Simulation summary

crystal  space group  method  formation energy [eV/atom]
SnZrSr<sub>2</sub>O<sub>6</sub>  Pmm2, No. 25  PBEsol  -2.85